Simulation summary

Compound; Space group; Case; Functional; Volume per atom [Å³/atom]
CsK2TlCl4; P2/m; +0.5% biaxial strain in the (010) plane; LDA; 31